{"compound": "P6₃/mmc Pm (0001)/Pnma YF₃ (111) junction", "method": "r2SCAN+rVV10", "minimum distance across the interface d_min [Å]": 2.29, "potential step due to the interface dipole [eV]": 0.94}
{"compound": "P4/mmm CoPt(101) on Fm-3m PbTe(111)", "method": "r2SCAN+rVV10", "minimum distance across the interface d_min [Å]": 2.65, "potential step due to the interface dipole [eV]": 1.70}
{"compound": "Cmcm LaRh (010)/F-43m BN (110) junction, lattice match 2", "method": "r2SCAN+rVV10", "minimum distance across the interface d_min [Å]": 2.17, "potential step due to the interface dipole [eV]": -1.61}
{"compound": "P4₂/mnm RuO₂ (101)/I4₁/a BaWO₄ (101) junction", "method": "r2SCAN+rVV10", "minimum distance across the interface d_min [Å]": 2.19, "potential step due to the interface dipole [eV]": 1.98}
{"compound": "Im-3m Ta (110)/R-3m Sb₂Te₃ (0001) junction", "method": "r2SCAN+rVV10", "minimum distance across the interface d_min [Å]": 2.72, "potential step due to the interface dipole [eV]": 0.44}
{"compound": "R-3m PdCoO₂ (01-12)/Pm-3m RbHgF₃ (110) junction", "method": "r2SCAN+rVV10", "minimum distance across the interface d_min [Å]": 1.84, "potential step due to the interface dipole [eV]": -1.26}
{"compound": "P-3m1 HfTe₂ (0001)/F-43m AlAs (110) junction", "method": "r2SCAN+rVV10", "minimum distance across the interface d_min [Å]": 3.54, "potential step due to the interface dipole [eV]": 0.02}
{"compound": "R-3 ZnTiO₃ (0001)/P4₂/mnm GeO₂ (101) junction", "method": "r2SCAN+rVV10", "minimum distance across the interface d_min [Å]": 2.05}
{"compound": "Pm-3m ZrRu(110) on Fm-3m CsF(100)", "method": "r2SCAN+rVV10", "minimum distance across the interface d_min [Å]": 2.15, "potential step due to the interface dipole [eV]": 3.94}
{"compound": "Pnma Ni₂Si (001)/P2/c NiWO₄ (120) junction", "method": "r2SCAN+rVV10", "minimum distance across the interface d_min [Å]": 1.66, "potential step due to the interface dipole [eV]": -0.00353}
{"compound": "Fd-3m ZnGa₂O₄ (100)/P4/nmm BaHfN₂ (001) junction", "method": "r2SCAN+rVV10", "minimum distance across the interface d_min [Å]": 1.88, "potential step due to the interface dipole [eV]": 3.40}
{"compound": "I4/mcm Ba3TiS5(001) on F-43m SiC(100)", "method": "r2SCAN+rVV10", "minimum distance across the interface d_min [Å]": 2.06}